First-principles data

Within r2SCAN meta-GGA, CsCl-type CsAu (space group Pm-3m) is found to have a unit cell volume of 78.38 Å³ and a number of atoms in the cell of 2.
Y2InCu3O6 (space group C2/m) was studied in r2SCAN meta-GGA, where its unit cell volume equals 355.4 Å³, its number of formula units Z equals 2 and its volume per atom equals 14.81 Å³.
Ag6Ga (space group C2/m) was studied in HSE06 hybrid DFT, where its unit cell volume equals 244.6 Å³, its number of formula units Z equals 2 and its volume per atom equals 17.47 Å³.
Be4ZnS5 (space group I-4m2) was studied in DFT (PBEsol), where its unit cell volume (Z = 2) equals 302.5 Å³.
CrFeAl2 (space group Fm-3m) was studied in r2SCAN meta-GGA, where its unit cell volume (16 atoms) equals 205.6 Å³.
NbRh2Zn (space group I4/mmm) was studied in r2SCAN-L, where its unit cell volume equals 118.4 Å³ and its number of formula units Z equals 2.
Within DFT (PBEsol), Ga2Sn4BiAs (space group I-4) is found to have a unit cell volume of 497.8 Å³ and a number of atoms in the cell of 16.
LiMnSi2O6 (space group C2/c) was studied in r2SCAN+U+rVV10, where its unit cell volume (40 atoms) equals 414.4 Å³.
Ni3Si (space group Pm-3n) was studied in r2SCAN meta-GGA, where its unit cell volume equals 85.36 Å³ and its number of atoms in the cell equals 8.
Li4ScOsO6 (space group C2/m) was studied in r2SCAN meta-GGA, where its unit cell volume equals 219.8 Å³, its number of formula units Z equals 2 and its volume per atom equals 9.160 Å³.
Within HSE06 hybrid DFT, NbTaMo4 (space group Cmmm) is found to have a unit cell volume of 193.7 Å³ and a number of formula units Z of 2.
Within HSEsol, LiAuGe2 (space group P-6m2) is found to have a unit cell volume (Z = 1) of 131.1 Å³.
Within DFT (PBEsol), InVO4 (space group I41/a) is found to have a unit cell volume (24 atoms) of 261.6 Å³ and a volume per atom of 10.90 Å³.
Y2ZrNiCu2Al3 (space group Amm2) was studied in vdW-DF3-opt2, where its unit cell volume equals 317.9 Å³ and its number of atoms in the cell equals 18.
Te4As3PCl4 (space group P3m1) was studied in PBEsol+D3, where its unit cell volume equals 305.5 Å³, its number of atoms in the cell equals 12 and its volume per atom equals 25.46 Å³.
Cs2TaOBrCl4 (space group I4mm) was studied in OFR2, where its unit cell volume (18 atoms) equals 534.7 Å³.
PbZnSSe (space group P2/m) was studied in r2SCAN meta-GGA, where its unit cell volume (8 atoms) equals 185.6 Å³.
Y2CN2O2 (space group P-3m1) was studied in DFT-LDA, where its unit cell volume (7 atoms) equals 92.35 Å³.
Within r2SCAN meta-GGA, MgCdSi2Sb4 (space group I-4) is found to have a unit cell volume of 484.0 Å³ and a number of formula units Z of 2.
Within r2SCAN meta-GGA, Sr8Al12SnO24 (space group Pm-3m) is found to have a unit cell volume of 849.6 Å³, a number of formula units Z of 1 and a volume per atom of 18.88 Å³.
Within HSE06 hybrid DFT, Ca3Ga2As4 (space group C2/c) is found to have a unit cell volume of 879.5 Å³ and a number of atoms in the cell of 36.
In7Te (space group Fm-3m) was studied in r2SCAN meta-GGA, where its unit cell volume equals 894.7 Å³ and its number of atoms in the cell equals 32.
Within r2SCAN+rVV10, Tc3Ge2As (space group P212121) is found to have a unit cell volume of 348.7 Å³ and a number of formula units Z of 4.
Ta3In (space group P4/mmm) was studied in DFT (PBEsol), where its unit cell volume (Z = 1) equals 73.44 Å³.
Be2GeSiN4 (space group I-4) was studied in HSE06 hybrid DFT, where its unit cell volume (16 atoms) equals 139.0 Å³ and its volume per atom equals 8.690 Å³.
Within MACE-MPA-0 (machine-learned potential), Si2C3 (space group C2/m) (remark: doubtful: it relaxed to a cell whose proportions differ from the given one's by over 8%) is found to have a unit cell volume of 195.1 Å³, a number of atoms in the cell of 20 and a volume per atom of 9.754 Å³.
Within DFT (PBE), O′3-Na3Ni2SbO6 is found to have a unit cell volume of 269.5 Å³ and a number of formula units Z of 2.
Within rVV10, RuAl2 (space group I4/mmm) is found to have a unit cell volume of 85.00 Å³ and a number of formula units Z of 2.
Within r2SCAN meta-GGA, V5Au (space group P-3c1) is found to have a unit cell volume of 335.8 Å³, a number of atoms in the cell of 24 and a volume per atom of 13.99 Å³.
Within r2SCAN+U, NaBa2Fe3O9 (space group P63/mmc) is found to have a unit cell volume (Z = 2) of 365.7 Å³ and a volume per atom of 12.19 Å³.
SnO2 (space group P42/nmc) was studied in PET-MAD-S 1.6+D3(BJ) (machine-learned potential), where its unit cell volume (Z = 2) equals 67.93 Å³.
CrIr3 (space group Pm-3m) was studied in r2SCAN meta-GGA, where its unit cell volume equals 55.12 Å³ and its number of atoms in the cell equals 4.